r²SCAN predicts that K4Al2Nb11O20F (space group I4/mmm) has an energy above hull of 0.0 meV/atom, a cohesive energy of 6.34 eV/atom and a density of 5.32 g/cm³.
r²SCAN predicts that Mn2WGe (space group I4/mmm) has a permittivity at 633 nm (ε1) of 2.8 and a permittivity at 633 nm (ε2) of 28.
r²SCAN gives LiPaPt6 (space group P4/mmm) a mean interband ε2 from 800 to 2500 nm of 28.
HSE06+D3 gives a two-dimensional structure of vanadium(III) chloride (space group P-31m) (2 layers) a surface ionization energy of 7.82 eV.
the study of adsorption in HSE06 (starting from r2SCAN's structures) gives a BaZn2O3(110) slab (space group Cmc21) an adsorption energy of H by HSE06 of 0.293 eV.
r²SCAN gives Zr2Pd2InAs (space group I-42d) an elastic Debye temperature of 315.5 K.
r²SCAN predicts that TiMnCo4Ge2 (space group P4/mmm) has a largest atomic moment of 3.32 μB, a magnetisation of 0.86 T, a size of the spin polarisation at Fermi level of 100 % and a lead of parallel spins over the best other order of 14 meV per magnetic atom. Experiment gives Co2Mn0.5Ti0.5Ge (alloy, Fm-3m) a saturation moment per atom of 0.85 μB (low temperature compared to Tc, SQUID magnetometry).
r²SCAN predicts that Zn2P2S7 (space group C2) has a formation energy of -0.50 eV per atom.